MgZnGe₂O₆ in R3; SevenNet-l3i5 (machine-learned potential); volume of the conventional unit cell (hexagonal axes) 306.7 Å³; number of formula units Z 3
calcium aluminum phosphide Ca₃Al₂P₄ in C2/c; r2SCAN; volume of the conventional unit cell 802.3 Å³; number of formula units Z 4; volume per atom 22.29 Å³
gold manganese telluride Au₄MnTe₄ in I4̄2m; r2SCAN+rVV10; volume of the conventional unit cell (Z = 2) 485.4 Å³; volume per atom 26.97 Å³
Co-Ni-Cu-Al compound CoNi₂Cu₃Al₆ in Pm; r2SCAN; volume of the conventional unit cell (12 atoms) 146.7 Å³
barium rhenium hydride Ba₂ReH₇ in Cm; r2SCAN; volume of the conventional unit cell 288.8 Å³; number of formula units Z 2
tetragonal Ta₅Si₃; optB88-vdW; volume of the conventional unit cell 513.0 Å³; number of formula units Z 4; volume per atom 16.03 Å³
cubic perovskite SrTiO₃; WC; volume of the conventional unit cell 59.16 Å³; number of atoms in the cell 5
Ga6Sb4AsP in Cm; PBEsol; volume of the conventional unit cell (Z = 2) 622.2 Å³
Cr2Te3Se in P21; HSE06; volume of the conventional unit cell (12 atoms) 291.2 Å³
V-Pt-Al compound VPt₂Al₄ in R3̄m; MACE-MPA-0 (machine-learned potential) (remark: not the ground state); volume of the conventional unit cell (hexagonal axes) 322.7 Å³; number of formula units Z 3
La₂Si₂O₇ in P2₁; r2SCAN; volume of the conventional unit cell (Z = 4) 506.5 Å³
ordered Hf₀.₅Zr₀.₅O₂ in P2₁/m; SevenNet-0 (machine-learned potential); volume of the conventional unit cell (12 atoms) 138.1 Å³
C15 PuNi₂ in Fd3̄m; rMS-RPBEl; volume of the conventional unit cell 342.9 Å³; number of formula units Z 8
D023 HfAl₃ in I4/mmm; r2SCAN; volume of the conventional unit cell (Z = 4) 269.2 Å³
CsAuTe₂Se in C2/c; PBEsol; volume of the conventional unit cell (20 atoms) 688.9 Å³
BaPbSn2Se6 in P4/mmm; PET-OMat-S (machine-learned potential); volume of the conventional unit cell (Z = 1) 302.5 Å³
Sc-Pd compound ScPd₈ in I4/mmm; r2SCAN+rVV10; volume of the conventional unit cell (18 atoms) 270.7 Å³; volume per atom 15.04 Å³
lithium strontium arsenide LiSrAs in P4/nmm; HSE06; volume of the conventional unit cell (6 atoms) 139.8 Å³; volume per atom 23.29 Å³
Sc-V-Mo-Ga compound Sc₂VMoGa₂ in P4̄m2; LDA; volume of the conventional unit cell 100.2 Å³; number of atoms in the cell 6
Cd4Se3S in Pmn21; HSEsol; volume of the conventional unit cell (16 atoms) 433.0 Å³
indium aluminum antimonide InAl₃Sb₄ in I4̄2m; r2SCAN; volume of the conventional unit cell 492.0 Å³; number of formula units Z 2
lithium hafnium nitride Li₂HfN₂ in P3̄m1; MS2; volume of the conventional unit cell 48.59 Å³; number of formula units Z 1
Ba₆STeSe₄ in C2/m; PET-MAD-S 1.6 (machine-learned potential); volume of the conventional unit cell 888.3 Å³; number of formula units Z 2
Sc₄In₄Te₇Se in R3m; MACE-MPA-0 (machine-learned potential); volume of the conventional unit cell (hexagonal axes) 1469 Å³; number of formula units Z 3; volume per atom 30.59 Å³
BiOBr2 in C2/m; r2SCAN+D4; volume of the conventional unit cell 391.4 Å³; number of atoms in the cell 16; volume per atom 24.46 Å³
Rb₂BaCd₂Se₃S in Cm; HSE06; volume of the conventional unit cell (18 atoms) 616.4 Å³
Hf₂CN in P4/mmm; PBE; volume of the conventional unit cell (4 atoms) 48.66 Å³
titanium platinum silicide Ti₂PtSi₂ in Immm; LAK; volume of the conventional unit cell (Z = 2) 151.5 Å³
Cu3TaS4 in P-43m; r2SCAN; volume of the conventional unit cell (8 atoms) 149.2 Å³; volume per atom 18.65 Å³
SrYBr5 in P21/m; r2SCAN+rVV10; volume of the conventional unit cell (14 atoms) 446.0 Å³
strontium terbium protactinium sulfide Sr₂TbPaS₆ in P2₁/c; r2SCAN+rVV10; volume of the conventional unit cell 518.6 Å³; number of formula units Z 2
CoSbSe in Pbca; r2SCAN; volume of the conventional unit cell (24 atoms) 439.2 Å³